{"formula": "C20H20N4O18Tb2", "sg": "P-1", "xc": "r²SCAN+rVV10", "shear modulus [GPa]": 13.1, "Young's modulus [GPa]": 33.9, "Poisson ratio": 0.30, "density [g/cm³]": 2.60, "hydrostatic bulk modulus [GPa]": 23.6, "universal anisotropy index": 2.8}
{"formula": "Ti4Co5Zn", "sg": "P4/mmm", "xc": "r2SCAN meta-GGA", "shear modulus [GPa]": 91.3, "Young's modulus [GPa]": 230, "Poisson ratio": 0.26, "density [g/cm³]": 7.06, "hydrostatic bulk modulus [GPa]": 157, "universal anisotropy index": 0.07}
{"formula": "paracostibite (cobalt sulfoantimonide)", "experiment": "density = 6.9 g/cm³ (paracostibite, natural mineral, measured density)", "xc": "r2SCAN meta-GGA", "shear modulus [GPa]": 87.3, "Young's modulus [GPa]": 210, "Poisson ratio": 0.20, "density [g/cm³]": 6.99, "hydrostatic bulk modulus [GPa]": 116, "universal anisotropy index": 0.10}
{"formula": "Co7Ga3", "sg": "C2/m", "xc": "r2SCAN meta-GGA", "shear modulus [GPa]": 88.9, "Young's modulus [GPa]": 230, "Poisson ratio": 0.29, "density [g/cm³]": 8.93, "hydrostatic bulk modulus [GPa]": 184, "universal anisotropy index": 1.3}